Calculated properties

formula	space group	system	theory	remark	result
(0 0 1) WRb₂S₄ surface	Pnma, #62	Rb termination above 2 S, from the bulk band edges	r²SCAN+rVV10	-	surface IP 5.19 eV
BiMgO₃	R3, #146	-	r2SCAN	without LO-TO splitting	ω_max(Γ) 602 cm⁻¹
pyrite-type Bi₂Pt	-	-	r2SCAN	-	magnetic moment per atom 0.00 μB/atom
HfSn₂GeN₄	Cm, #8	-	HSE06	-	cell volume per atom 15.3 Å3/atom
Sn3S4Se2	C2/m	sheet, 1 layer	r²SCAN+D3(BJ)	-	directional harmonic mean hole mass ⟨1/m_h*⟩⁻¹ 0.418 m_0
a-HfSiO₄ with a Ca₃Pt overlayer	-	-	r2SCAN	a learned potential made the glass	vacuum WF of the gate electrode with the dielectric removed 2.73 eV
InBiTeO₆	P3̄1c, #163	-	r2SCAN	-	highest LO frequency of the IR-active modes 687 cm⁻¹
Cu2Al2Te3Se	C2	Er on Cu's site	r²SCAN+rVV10 with HSE06 band edges	further charges may be stable	ZPL position for electron capture by a center of charge +2 1.03 eV; Franck–Condon relaxation energy on electron trapping by the +2 charge state 0.42 eV; average phonon energy for electron capture in charge state +2 20 meV; lower-bound Huang-Rhys factor for capture of an electron by the defect with charge +2 21.3; classical nonradiative multiphonon (NMP) barrier for electron capture in charge state +2 0.22 eV; PL band maximum ħω_max for radiative capture of a CBM electron in charge state +2 0.61 eV
ZnCo₃Ti₂	P4/mmm, #123	-	r2SCAN	-	log-log slope of magnetic moment versus volume 2.22; bulk modulus 158 GPa
Sc₂SbS	R3̄m, #166	-	SCAN	-	cell volume per atom 21.1 Å3/atom
Sn₅Ge₃Si₂	R3m, #160	-	r²SCAN+rVV10	-	mean density of states in a window of roughly ±0.2 eV centred on E_F 0.104 states/eV per atom
R3̄m KPrO₂(101̄4) deposited on P2₁/c SrNb₂O₆(010)	-	-	r²SCAN+rVV10	-	interfacial work of separation 1.15 J/m2; minimum interfacial distance 2.03 Å; interfacial dipole shift -2.21 eV
Co₃Ag₂Ir	P2/m, #10	-	LAK	-	magnetic moment per atom 1.19 μB/atom
UV2O6	P-31m	Ga substituting for V, 1 in 6	PBEsol	doubtful	mean density of states in a window of roughly ±0.4 eV centred on E_F 0.676 states/eV per atom; spin polarisation in the vicinity of the Fermi level 87.75 %
URb₃F₈	I4/mmm, #139	-	r²SCAN+U	-	shortest U–F distance 2.20 Å; shortest Rb–F distance 2.83 Å
F4̄3m SiGe(110) deposited on Fd3̄m Si(110)	-	-	r²SCAN+rVV10	-	interfacial work of separation 3.48 J/m2; minimum interfacial distance 2.35 Å; interfacial dipole shift 0.0670 eV
α-Al₂O₃	R3̄c, #167	Ti_Al defect	r²SCAN with HSE06 band edges	-	emission FWHM at 300 K for hole capture in charge state 0 0.79 eV
Zn₂CdMgS₄	I4̄2m, #121	-	r²SCAN shifted to the HSE06 gap	-	threshold energy for direct absorption of 1 per micrometer 3.24 eV; theoretical offset of the absorption onset above the band gap 0.03 eV; threshold energy for direct absorption of 10 per micrometer 4.32 eV; α_direct at λ = 589 nm 0.00 per μm; ideal PCE at 0.5 μm absorber thickness (direct transitions only) 2.5 %
Au₂PtMg₄	R3̄m, #166	-	r2SCAN	-	imaginary part of the interband dielectric function at 0.5 eV 43; imaginary part of the interband dielectric function at 0.75 eV 33; imaginary part of the interband dielectric function at 1 eV 29; imaginary part of the interband dielectric function at 1.25 eV 33; imaginary part of the interband dielectric function at 1.5 eV 38; imaginary part of the interband dielectric function at 2 eV 19
TaScB₄	Immm, #71	-	phonons alone in r²SCAN, at 300 K	-	electron λ_mfp (300 K, r2SCAN) 30.2 nm
AgBaAs	P6₃/mmc, #194	-	r²SCAN+rVV10	-	VB1–VB2 splitting 0.00 eV
YNiSb	F-43m	O on Sb's site	r²SCAN with HSE06 band edges	-	ε(+/0) − E_v 0.11 eV; E_c − ε(+/0) 0.33 eV
SrF₂(111) with a Na(110) overlayer	-	-	r²SCAN+rVV10	this method failed a lab check: a work of adhesion's change between two substrates	interfacial work of separation 0.27 J/m2; W_adh (upper limit 2 × metal surface energy) 0.27 J/m2; contact angle 88 deg
Nb₂Ba₆O₁₁	P1, #1	-	r2SCAN	-	Kurtz–Perry effective second-harmonic generation coefficient d_KP 0.62 pm/V; maximum second-order NLO coefficient d for co-polarized fundamental and SH waves 1.15 pm/V; Miller coefficient 0.022 pm/V
Zn₇Au₂	P3̄m1, #164	-	r2SCAN	-	reflectance dip wavelength 460 nm; reflectance at the dip 73 %
amorphous SiO2/largely crystalline HfO2 with an oxide layer of 75% Ba and 25% Ag	-	-	r²SCAN with HSE06's opening	a learned potential made the glass	theoretical VBM-to-CBM gap of the slab 3.976 eV
InSe3	P1	-	r²SCAN and r²SCAN+rVV10	-	total (electronic + ionic) dielectric constant 12.1
SbGeSi₆	R3, #146	-	GFN1-xTB (tight binding)	-	cell volume per atom 20.9 Å3/atom
K₂TeO₂F₄	I4/m, #87	-	r2SCAN	-	theoretical bandgap energy 4.17 eV
MgWO4	P2/c	(001) surface, ending in O over O and MgW, from the bulk band edges	HSE06	-	surface IP 8.67 eV
Ti₄AuN₂S	P6̄m2, #187	-	r2SCAN	-	plasma frequency 3.73 eV; RMS Fermi velocity 2.95 ×10⁵ m/s; interconnect figure of merit ρλ 12.0 ×10⁻¹⁶ Ω m²; lowest plasma frequency ω_p 2.54 eV; ω_p,max 4.20 eV; product of bulk resistivity and mean free path (ρ_0λ) along the optimal axis 9.73 ×10⁻¹⁶ Ω m²
InMgBa	P4/nmm, #129	-	r2SCAN	-	ρ 4.44 g cm⁻³; decomposition energy (negative if stable) -37 meV/atom; cohesion energy 2.49 eV atom⁻¹; electronic density of states at the Fermi level N(E_F) 0.64 per eV per atom